Simulation summary

Formula, Space group, Method, Remark, Result
HfGeSe, P4/nmm, HSE06 with spin–orbit coupling, -, σaa/τ at zero doping and T = 600 K 180 ×10¹⁸ per Ω m s; σaa/τ at zero doping and T = 900 K 250 ×10¹⁸ per Ω m s; σcc/τ at zero doping and T = 900 K 32 ×10¹⁸ per Ω m s
AgPS, Pnma, r2SCAN with spin–orbit coupling, "The undoped crystal's own electrons and holes change the coefficient by 10 μV/K or more up to 10¹⁹ per cm³ at 600 K and up to 10²⁰ at 900 K, and the second set's often at heavier doping and lower temperature too. Those values, of which some even have their sign reversed, hang on the gap, and on giving electrons and holes the same relaxation time. r2SCAN usually makes a gap too narrow. HSE06 gives these bands a gap of 0.89 eV", σcc/τ at zero doping and T = 300 K 0.0012 ×10¹⁸ per Ω m s; σcc/τ at zero doping and T = 600 K 0.087 ×10¹⁸ per Ω m s; σcc/τ at zero doping and T = 900 K 0.41 ×10¹⁸ per Ω m s
YAgTe₂, P4̄2₁m, r2SCAN with spin–orbit coupling, "The undoped crystal's own electrons and holes change the coefficient by 10 μV/K or more up to 10¹⁸ per cm³ at 900 K, and the second set's often at heavier doping and lower temperature too. Those values hang on the gap, and on giving electrons and holes the same relaxation time. r2SCAN usually makes a gap too narrow. HSE06 gives these bands a gap of 1.38 eV", σaa/τ at zero doping and T = 600 K 0.00014 ×10¹⁸ per Ω m s; σaa/τ at zero doping and T = 900 K 0.0089 ×10¹⁸ per Ω m s; σcc/τ at zero doping and T = 600 K 0.00020 ×10¹⁸ per Ω m s; σcc/τ at zero doping and T = 900 K 0.014 ×10¹⁸ per Ω m s
ZrNiSn half-Heusler, -, r2SCAN with spin–orbit coupling, "The undoped crystal's own electrons and holes change the coefficient by 10 μV/K or more up to 10¹⁸ per cm³ at 600 K and up to 10²⁰ at 900 K, and the second set's often at heavier doping and lower temperature too. Those values, of which some even have their sign reversed, hang on the gap, and on giving electrons and holes the same relaxation time. HSE06 gives these bands a gap of 0.58 eV", relaxation-time-normalized electrical conductivity of the undoped crystal at 300 K 4.7e-05 ×10¹⁸ per Ω m s; relaxation-time-normalized electrical conductivity of the undoped crystal at 600 K 0.047 ×10¹⁸ per Ω m s; relaxation-time-normalized electrical conductivity of the undoped crystal at 900 K 0.60 ×10¹⁸ per Ω m s
Mg3HfTi2N6, C2/m, r2SCAN with spin–orbit coupling, "The undoped crystal's own electrons and holes change the coefficient by 10 μV/K or more up to 10¹⁹ per cm³ at 900 K, and the second set's often at heavier doping and lower temperature too. Those values hang on the gap, and on giving electrons and holes the same relaxation time. r2SCAN usually makes a gap too narrow. HSE06 gives these bands a gap of 1.49 eV", "σ/τ in the direction of maximum conductivity at zero doping and T = 600 K 0.0026 ×10¹⁸ per Ω m s; σ/τ in the direction of maximum conductivity at zero doping and T = 900 K 0.078 ×10¹⁸ per Ω m s; σ/τ (no doping, second principal direction, T = 600 K) 0.0025 ×10¹⁸ per Ω m s; σ/τ (no doping, second principal direction, T = 900 K) 0.077 ×10¹⁸ per Ω m s; undoped electrical conductivity over relaxation time along the third principal axis at 600 K 0.0014 ×10¹⁸ per Ω m s; undoped electrical conductivity over relaxation time along the third principal axis at 900 K 0.049 ×10¹⁸ per Ω m s"
MgHg2CdSe4, I-42m, HSE06 with spin–orbit coupling, -, relaxation-time-normalized electrical conductivity of the undoped crystal at 600 K 0.00017 ×10¹⁸ per Ω m s; relaxation-time-normalized electrical conductivity of the undoped crystal at 900 K 0.0090 ×10¹⁸ per Ω m s
IrGa₂, Cmcm, HSE06 with spin–orbit coupling, -, σcc/τ at zero doping and T = 300 K 130 ×10¹⁸ per Ω m s; σcc/τ at zero doping and T = 600 K 120 ×10¹⁸ per Ω m s; σcc/τ at zero doping and T = 900 K 120 ×10¹⁸ per Ω m s
BaGa₂H₂, P3̄m1, r2SCAN with spin–orbit coupling, "The undoped crystal's own electrons and holes change the coefficient by 10 μV/K or more up to 10²⁰ per cm³ at 300 K, up to 10²⁰ at 600 K and up to 10²⁰ at 900 K, and the second set's often at heavier doping and lower temperature too. Those values, of which some even have their sign reversed, hang on the overlap, and on giving electrons and holes the same relaxation time. r2SCAN can close a real gap. HSE06 gives these bands no gap", relaxation-time-normalized electrical conductivity of the undoped crystal at 300 K 28 ×10¹⁸ per Ω m s; relaxation-time-normalized electrical conductivity of the undoped crystal at 600 K 30 ×10¹⁸ per Ω m s; relaxation-time-normalized electrical conductivity of the undoped crystal at 900 K 34 ×10¹⁸ per Ω m s
BaCdGe, P63/mmc, r2SCAN with spin–orbit coupling, "The undoped crystal's own electrons and holes change the coefficient by 10 μV/K or more up to 10²⁰ per cm³ at 300 K, up to 10²⁰ at 600 K and up to 10²⁰ at 900 K, and the second set's often at heavier doping and lower temperature too. Those values, of which some even have their sign reversed, hang on the overlap, and on giving electrons and holes the same relaxation time. r2SCAN can close a real gap. HSE06 gives these bands no gap", σaa/τ at zero doping and T = 300 K 27 ×10¹⁸ per Ω m s; σaa/τ at zero doping and T = 600 K 31 ×10¹⁸ per Ω m s; σaa/τ at zero doping and T = 900 K 37 ×10¹⁸ per Ω m s; σcc/τ at zero doping and T = 300 K 6.8 ×10¹⁸ per Ω m s; σcc/τ at zero doping and T = 600 K 7.7 ×10¹⁸ per Ω m s; σcc/τ at zero doping and T = 900 K 8.8 ×10¹⁸ per Ω m s
AlSb, P4₂/mnm, r2SCAN with spin–orbit coupling, "The undoped crystal's own electrons and holes change the coefficient by 10 μV/K or more up to 10¹⁸ per cm³ at 900 K, and the second set's often at heavier doping and lower temperature too. Those values hang on the gap, and on giving electrons and holes the same relaxation time. r2SCAN usually makes a gap too narrow. HSE06 gives these bands a gap of 1.12 eV", relaxation-time-normalized electrical conductivity of the undoped crystal at 600 K 0.00056 ×10¹⁸ per Ω m s; relaxation-time-normalized electrical conductivity of the undoped crystal at 900 K 0.021 ×10¹⁸ per Ω m s
IrBiP, P2₁/c, r2SCAN with spin–orbit coupling, "The undoped crystal's own electrons and holes change the coefficient by 10 μV/K or more up to 10¹⁸ per cm³ at 300 K, up to 10¹⁹ at 600 K and up to 10²⁰ at 900 K, and the second set's often at heavier doping and lower temperature too. Those values, of which some even have their sign reversed, hang on the gap, and on giving electrons and holes the same relaxation time. r2SCAN usually makes a gap too narrow. HSE06 gives these bands a gap of 0.44 eV", undoped electrical conductivity over relaxation time along the third principal axis at 300 K 0.019 ×10¹⁸ per Ω m s; undoped electrical conductivity over relaxation time along the third principal axis at 600 K 0.57 ×10¹⁸ per Ω m s; undoped electrical conductivity over relaxation time along the third principal axis at 900 K 2.3 ×10¹⁸ per Ω m s
BaSn₃Te₄, Cmmm, HSE06 with spin–orbit coupling, -, relaxation-time-normalized electrical conductivity of the undoped crystal at 300 K 0.00018 ×10¹⁸ per Ω m s; relaxation-time-normalized electrical conductivity of the undoped crystal at 600 K 0.033 ×10¹⁸ per Ω m s; relaxation-time-normalized electrical conductivity of the undoped crystal at 900 K 0.31 ×10¹⁸ per Ω m s